Calculations on monoclinic Ba$_2$CaSnSe$_4$ [P2/m, no. 10] with r2SCAN+rVV10 yield a unit cell volume (8 atoms) of 249.3 Å³ and a volume per atom of 31.16 Å³.

Calculations on tetragonal AgSnBi [P4$_2$/mmc, no. 131] with SevenNet-0 (machine-learned potential) yield a unit-cell volume (6 atoms) of 169.5 Å³ and a volume per atom of 28.26 Å³.

With r2SCAN+rVV10+SOC, we obtain for hexagonal WSSe [P$\bar{6}$m2, no. 187] a cell volume (Z = 4) of 232.2 Å³.

Calculations on MoPt3 [P4/mmm] with r2SCAN yield a unit-cell volume of 60.84 Å³ and a number of atoms in the cell of 4.